First-principles data

## orthorhombic InSbS<sub>4</sub> in Imma, no. 74, 600 K
r2SCAN results
lattice thermal conductivity (k<sub>L</sub>): 2.4 W m-1 K-1
monoisotopic lattice thermal conductivity: 2.4 W m-1 K-1
lattice contribution to the thermal conductivity with 100 nm grains: 1.7 W m-1 K-1
phonon thermal diffusivity D<sub>ph</sub>: 1.4 mm²/s
volumetric specific heat at constant volume: 1.68 MJ/(m³ K)
anharmonic phonon linewidth as a percentage of phonon frequency (weighted by heat capacity): 4.8

## monoclinic MgZn<sub>2</sub>TeO<sub>6</sub> in C2/c, no. 15, 600 K
r2SCAN results
phonon thermal conductivity along the a axis: 2.3 W m-1 K-1
phonon thermal conductivity along b: 2.4 W m-1 K-1
κ<sub>L</sub> along c: 1.7 W m-1 K-1

## mullite-type PbAlO(BO<sub>3</sub>), 300 K
r2SCAN results
phonon thermal conductivity along the a axis: 4.0 W m-1 K-1
phonon thermal conductivity along b: 6.6 W m-1 K-1
κ<sub>L</sub> along c: 4.6 W m-1 K-1

## SbB2O4F in P32, at 300 K
r2SCAN results
lattice thermal conductivity (k<sub>L</sub>): 2.7 W m-1 K-1
monoisotopic lattice thermal conductivity: 2.7 W m-1 K-1
lattice contribution to the thermal conductivity with 100 nm grains: 2.0 W m-1 K-1
phonon thermal diffusivity D<sub>ph</sub>: 1.2 mm²/s
volumetric specific heat at constant volume: 2.32 MJ/(m³ K)
anharmonic phonon linewidth as a percentage of phonon frequency (weighted by heat capacity): 1.9

## monoclinic BiMn<sub>3</sub>(BO<sub>3</sub>)<sub>4</sub> in C2, no. 5, 300 K
r²SCAN+U results
phonon thermal conductivity along the a axis: 4.7 W m-1 K-1
phonon thermal conductivity along b: 5.2 W m-1 K-1
κ<sub>L</sub> along c: 3.0 W m-1 K-1

## orthorhombic Ba<sub>2</sub>Sc<sub>2</sub>O<sub>5</sub> in Ima2, no. 46, 300 K
r2SCAN results
lattice thermal conductivity (k<sub>L</sub>): 3.2 W m-1 K-1
monoisotopic lattice thermal conductivity: 3.2 W m-1 K-1
lattice contribution to the thermal conductivity with 100 nm grains: 2.1 W m-1 K-1
phonon thermal diffusivity D<sub>ph</sub>: 1.5 mm²/s
volumetric specific heat at constant volume: 2.12 MJ/(m³ K)
anharmonic phonon linewidth as a percentage of phonon frequency (weighted by heat capacity): 3.4

## monoclinic La<sub>2</sub>CoCrO<sub>6</sub> in P2<sub>1</sub>/c, no. 14, 600 K
r²SCAN+U results
phonon thermal conductivity along the a axis: 3.1 W m-1 K-1
phonon thermal conductivity along b: 2.9 W m-1 K-1
κ<sub>L</sub> along c: 2.7 W m-1 K-1

## trigonal BaNiTeO<sub>6</sub> in P312, no. 149, 600 K
r²SCAN+U results
lattice thermal conductivity (k<sub>L</sub>): 4.3 W m-1 K-1
monoisotopic lattice thermal conductivity: 4.3 W m-1 K-1
lattice contribution to the thermal conductivity with 100 nm grains: 3.5 W m-1 K-1
phonon thermal diffusivity D<sub>ph</sub>: 1.6 mm²/s
volumetric specific heat at constant volume: 2.64 MJ/(m³ K)
anharmonic phonon linewidth as a percentage of phonon frequency (weighted by heat capacity): 1.8